Simulation summary

DFT-r2SCAN run on β-beryllium nitride, (0001) plane strained biaxially by +3% finished: reciprocal of the direction-averaged inverse hole effective mass = 0.783 m_0, E_strain = 20.42 meV/atom, avg. in-plane stress (+ = tension) = 15.37 GPa
HSE06+D3 run on C2CdN2 (P42/mnm) finished: reciprocal of the direction-averaged inverse hole effective mass = 1.092 m_0
DFT-PBEsol run on As2CsK2RbZn (R3m, #160) finished: reciprocal of the direction-averaged inverse hole effective mass = 1.359 m_0
DFT-PBEsol run on CdP4SSc4 (R3m, #160) finished: reciprocal of the direction-averaged inverse hole effective mass = 2.304 m_0, modulus of rigidity (Hill average) = 8.84 GPa, VRH Young's modulus = 25.37 GPa, C11 = 79.63 GPa, C12 = 58.18 GPa
SOGGA run on Ba2O8SrTa2 (R-3m, #166), lattice parameters set to Ba2SrV2O8 values finished: reciprocal of the direction-averaged inverse hole effective mass = 2.545 m_0
DFT-r2SCAN run on O3PdTe (P21/m, #11) finished: reciprocal of the direction-averaged inverse hole effective mass = 1.531 m_0, 50th-percentile optical transition energy = 5.306 eV
optB88-vdW run on Br2GeLa2 (R-3m, #166) (remark: doubtful: the gap is so narrow that the bands may be inverted) finished: reciprocal of the direction-averaged inverse hole effective mass = 0.679 m_0
r2SCAN-L run on AsHSr (R3m, #160), (0001) plane strained biaxially by +0.75% finished: reciprocal of the direction-averaged inverse hole effective mass = 0.305 m_0, 50th-percentile optical transition energy = 4.354 eV, E_strain = 0.435 meV/atom, avg. in-plane stress (+ = tension) = 0.554 GPa
DFT-r2SCAN run on HfZr3Si2C6 (P3m1) finished: reciprocal of the direction-averaged inverse hole effective mass = 0.600 m_0
BEEF-vdW run on AuBrO2Sr2 (R-3m, #166) (remark: doubtful) finished: reciprocal of the direction-averaged inverse hole effective mass = 6.862 m_0
DFT-PBEsol run on Al4As3In2P3 (P3m1, #156), (0001) plane strained biaxially by +0.75% finished: reciprocal of the direction-averaged inverse hole effective mass = 0.241 m_0, E_strain = 1.217 meV/atom, avg. in-plane stress (+ = tension) = 1.126 GPa
HSE06+D3 run on C6H4N2O4 (P21/c, #14), 3 GPa (remark: doubtful) finished: reciprocal of the direction-averaged inverse hole effective mass = 2.417 m_0
mBEEF run on Na2ZnSiS4 (I-4) finished: reciprocal of the direction-averaged inverse hole effective mass = 1.618 m_0
MGGAC run on Lu2Te3 (R-3m) finished: reciprocal of the direction-averaged inverse hole effective mass = 0.481 m_0, 50th-percentile optical transition energy = 4.799 eV
DFT-r2SCAN run on CdCuInS3 (Cm, #8) (remark: doubtful: the gap is so narrow that the bands may be inverted) finished: reciprocal of the direction-averaged inverse hole effective mass = 0.255 m_0
DFT-PBEsol run on silver antimony sulfide (Pnma, #62), (010) plane strained biaxially by -0.5% finished: reciprocal of the direction-averaged inverse hole effective mass = 1.378 m_0, E_strain = 0.304 meV/atom, avg. in-plane stress (+ = tension) = -0.383 GPa
HISS run on Cr3S6V (R-3, #148) (remark: not the ground state) finished: reciprocal of the direction-averaged inverse hole effective mass = 0.512 m_0, largest atomic spin magnetic moment = 3.020 μ_B
TPSS run on Al2GaIn2N5 (R-3m, #166) finished: reciprocal of the direction-averaged inverse hole effective mass = 0.649 m_0
DFT (LDA) run on CaF6Ge (Fm-3m, #225) (remark: doubtful) finished: reciprocal of the direction-averaged inverse hole effective mass = 4.091 m_0
rMS-RPBEl run on NaLiHgSiSe4 (I-4) finished: reciprocal of the direction-averaged inverse hole effective mass = 1.346 m_0
HSE06+D3 run on C2Cl16Si6 (P-1) (remark: doubtful) finished: reciprocal of the direction-averaged inverse hole effective mass = 5.928 m_0
DFT-PBEsol run on BCu2GaS4 (I-42m, #121) finished: reciprocal of the direction-averaged inverse hole effective mass = 0.377 m_0, modulus of rigidity (Hill average) = 46.79 GPa, VRH Young's modulus = 122.4 GPa, C11 = 147.1 GPa, C12 = 86.16 GPa
DFT-PBEsol run on Pb2SeSrTe2 (Immm, #71) finished: reciprocal of the direction-averaged inverse hole effective mass = 0.181 m_0, modulus of rigidity (Hill average) = 23.26 GPa, VRH Young's modulus = 59.41 GPa, Poisson's ratio (Hill) = 0.277, isotropic aggregate V_P = 3.259 km/s
DFT-r2SCAN run on Ge2NiPtZr2 (R3m, #160) finished: reciprocal of the direction-averaged inverse hole effective mass = 0.614 m_0, modulus of rigidity (Hill average) = 73.64 GPa, VRH Young's modulus = 190.2 GPa, C11 = 250.2 GPa, C12 = 106.0 GPa
DFT-r2SCAN run on α-tellurium dioxide, (001) plane strained biaxially by +1% finished: reciprocal of the direction-averaged inverse hole effective mass = 2.615 m_0, 50th-percentile optical transition energy = 6.457 eV, E_strain = 0.534 meV/atom, avg. in-plane stress (+ = tension) = 0.908 GPa
N12 run on MgTiIrAl (F-43m) finished: reciprocal of the direction-averaged inverse hole effective mass = 0.817 m_0, modulus of rigidity (Hill average) = 76.27 GPa, VRH Young's modulus = 195.8 GPa, C11 = 204.2 GPa, C12 = 124.4 GPa
DFT-r2SCAN run on NaPoScTe (R-3m, #166) finished: reciprocal of the direction-averaged inverse hole effective mass = 0.252 m_0
rVV10 run on ordered HfS0.5Se1.5 (P-3m1, #164) finished: reciprocal of the direction-averaged inverse hole effective mass = 0.485 m_0, modulus of rigidity (Hill average) = 23.49 GPa, VRH Young's modulus = 57.98 GPa, C11 = 118.0 GPa, C12 = 24.39 GPa
optPBE-vdW run on BK2O4Sc (I-4, #82) finished: reciprocal of the direction-averaged inverse hole effective mass = 2.206 m_0
DFT-PBEsol run on Br4InNa2Tl (Imma, #74) (remark: doubtful) finished: reciprocal of the direction-averaged inverse hole effective mass = 1.754 m_0
r2SCAN+rVV10 run on BaCaHf2O6 (Fm-3m), on the lattice of BaSrHf2O6 (remark: doubtful) finished: reciprocal of the direction-averaged inverse hole effective mass = 1.296 m_0
DFT-PBEsol run on PtS7Sn3Te (R3m, #160), +1% [0001] uniaxial strain finished: reciprocal of the direction-averaged inverse hole effective mass = 0.811 m_0, E_strain = 0.641 meV/atom, uniaxial stress (tension positive) = 0.904 GPa